Q: What does r2SCAN+DMFT at 600 K with J = 1.05 eV give for cubic perovskite strontium cobaltite (space group Pm-3m, cubic) (j: 1.05, double counting: following, bands: r2scan, kelvin: 600)?
A: The magnetic-ion contribution to the states at the poorer edge of the DMFT gap (0 if there is no gap or a wide band sets it) is 0.00 %.

Q: What does r2SCAN+DMFT at 600 K with a fixed double counting give for MnZrSi2 (space group Pbam, orthorhombic)?
A: The magnetic-ion contribution to the states at the poorer edge of the DMFT gap (0 if there is no gap or a wide band sets it) is 0.00 %.

Q: What does r2SCAN+DMFT at 600 K with a fixed double counting give for Ti5Sb (space group P-62m, hexagonal) (double counting: fixed, bands: r2scan, kelvin: 600)?
A: The magnetic-ion contribution to the states at the poorer edge of the DMFT gap (0 if there is no gap or a wide band sets it) is 0.00 %.

Task: estimate the r2SCAN+DMFT at 600 K with a fixed double counting result for L10 GaMn.
Answer: magnetic-ion contribution to the states at the poorer edge of the DMFT gap (0 if there is no gap or a wide band sets it) 0.00 % and average long-lived magnetic moment of the Mn atoms from DMFT 2.85 μB

Task: estimate the r2SCAN+DMFT at 600 K with a fixed double counting result for Ti2ZnGa3 (space group Cmmm).
Answer: magnetic-ion contribution to the states at the poorer edge of the DMFT gap (0 if there is no gap or a wide band sets it) 0.00 %

Task: estimate the r2SCAN+DMFT at 600 K with a fixed double counting result for Pd3Fe2Ge3 (space group P6_3/mcm, hexagonal) (double counting: fixed, bands: r2scan, kelvin: 600).
Answer: magnetic-ion contribution to the states at the poorer edge of the DMFT gap (0 if there is no gap or a wide band sets it) 0.00 %

Q: What does PBEsol+DMFT at 600 K with a fixed double counting give for MoV3Ba2As4 (space group P4/nmm, tetragonal) (double counting: fixed, bands: pbesol, kelvin: 600)?
A: The magnetic-ion contribution to the states at the poorer edge of the DMFT gap (0 if there is no gap or a wide band sets it) is 0.00 %.

Q: What does r2SCAN+DMFT at 600 K with a fixed double counting give for Ni13Co3 (space group Amm2, orthorhombic)?
A: The magnetic-ion contribution to the states at the poorer edge of the DMFT gap (0 if there is no gap or a wide band sets it) is 0.00 % and the average long-lived magnetic moment of the Co atoms from DMFT is 0.99 μB.

Task: estimate the r2SCAN+DMFT at 600 K with a fixed double counting result for V3Tc3MnRu (space group R-3m) (double counting: fixed, kelvin: 600).
Answer: magnetic-ion contribution to the states at the poorer edge of the DMFT gap (0 if there is no gap or a wide band sets it) 0.00 %

Task: estimate the PBEsol+DMFT at 600 K with a fixed double counting result for GaPt4Fe7 (space group Pmmm, orthorhombic) (double counting: fixed, bands: pbesol, kelvin: 600).
Answer: magnetic-ion contribution to the states at the poorer edge of the DMFT gap (0 if there is no gap or a wide band sets it) 0.00 % and average long-lived magnetic moment of the Fe atoms from DMFT 2.37 μB

Q: What does PBEsol+DMFT at 600 K give for TiCrN (space group P4/nmm, tetragonal) (double counting: following, bands: pbesol, kelvin: 600)?
A: The magnetic-ion contribution to the states at the poorer edge of the DMFT gap (0 if there is no gap or a wide band sets it) is 0.00 %.

Task: estimate the PBEsol+DMFT at 600 K with J = 0.31 eV result for layered perovskite distrontium ruthenate (space group I4/mmm, tetragonal) (j: 0.31, double counting: following, bands: pbesol, kelvin: 600).
Answer: magnetic-ion contribution to the states at the poorer edge of the DMFT gap (0 if there is no gap or a wide band sets it) 0.00 %

Task: estimate the r2SCAN+DMFT at 600 K with a fixed double counting result for Fe4CoNi3 (space group Im-3m) (double counting: fixed, bands: r2scan, kelvin: 600).
Answer: magnetic-ion contribution to the states at the poorer edge of the DMFT gap (0 if there is no gap or a wide band sets it) 0.00 % and average long-lived magnetic moment of the Fe atoms from DMFT 2.40 μB

Q: What does PBEsol+DMFT at 600 K with a fixed double counting give for NiAs-type nickel(II) sulfide (double counting: fixed, kelvin: 600)?
A: The magnetic-ion contribution to the states at the poorer edge of the DMFT gap (0 if there is no gap or a wide band sets it) is 0.00 %.

Q: What does PBEsol+DMFT at 600 K with a fixed double counting give for OsTcTe4 (space group P21/c) (double counting: fixed, kelvin: 600)?
A: The magnetic-ion contribution to the states at the poorer edge of the DMFT gap (0 if there is no gap or a wide band sets it) is 0.00 %.

Q: What does r2SCAN+DMFT at 600 K with a fixed double counting give for ZnRu16V6Sc2Ge3Sb4 (space group R-3m, rhombohedral) (double counting: fixed, bands: r2scan, kelvin: 600)?
A: The magnetic-ion contribution to the states at the poorer edge of the DMFT gap (0 if there is no gap or a wide band sets it) is 0.00 %.

Q: What does PBEsol+DMFT at 600 K with a fixed double counting give for Ga3MnMg2 (space group Cmcm, orthorhombic)?
A: The magnetic-ion contribution to the states at the poorer edge of the DMFT gap (0 if there is no gap or a wide band sets it) is 0.00 % and the average long-lived magnetic moment of the Mn atoms from DMFT is 2.02 μB.

Task: estimate the r2SCAN+DMFT at 600 K with a fixed double counting result for ZnCo (space group P4/nmm, tetragonal).
Answer: magnetic-ion contribution to the states at the poorer edge of the DMFT gap (0 if there is no gap or a wide band sets it) 0.00 %

Q: What does PBEsol+DMFT at 600 K with a fixed double counting give for Al2NiMn (space group P4/mmm, tetragonal)?
A: The magnetic-ion contribution to the states at the poorer edge of the DMFT gap (0 if there is no gap or a wide band sets it) is 0.00 %.

Q: What does PBEsol+DMFT at 600 K with a fixed double counting give for Cr8NiCu3S16 (space group R3m, rhombohedral)?
A: The magnetic-ion contribution to the states at the poorer edge of the DMFT gap (0 if there is no gap or a wide band sets it) is 0.00 %.

Task: estimate the PBEsol+DMFT at 600 K with a fixed double counting result for Ru5ZnSi4 (space group P4/mmm).
Answer: magnetic-ion contribution to the states at the poorer edge of the DMFT gap (0 if there is no gap or a wide band sets it) 0.00 %

Q: What does r2SCAN+DMFT at 600 K give for Ti3RuO8 (space group Immm)?
A: The magnetic-ion contribution to the states at the poorer edge of the DMFT gap (0 if there is no gap or a wide band sets it) is 75 % and the DMFT renormalisation factor Z is 0.00.

Task: estimate the PBEsol+DMFT at 600 K result for BiMnO5As (space group P-1, triclinic).
Answer: magnetic-ion contribution to the states at the poorer edge of the DMFT gap (0 if there is no gap or a wide band sets it) 0.00 %

Task: estimate the r2SCAN+DMFT at 600 K result for copper(II) gallate (space group I4_1/amd, tetragonal) (double counting: following, bands: r2scan, kelvin: 600).
Answer: magnetic-ion contribution to the states at the poorer edge of the DMFT gap (0 if there is no gap or a wide band sets it) 48 %